Computed values

DFT (PBEsol) predicts that H/NC/SiH3-functionalized 3C-SiC(111) (C face, 1/3 coverage each, ε = +2.2%) (remark: counted from the hydrogen-terminated face) has an induced surface stress of -0.637 N/m.
DFT (PBEsol) gives Al1 As2 Ga2 P1 (I-4m2) a lowest zone-centre optic mode frequency (negative when imaginary) of 80.30 cm-1, a mean κ_lat (T = 300 K) of 35.50 W m⁻¹ K⁻¹, an in-plane (⊥ c) lattice thermal conductivity at 300 K of 39.62 W m⁻¹ K⁻¹ and an average κ_L at 300 K (isotopically pure) of 36.30 W m⁻¹ K⁻¹.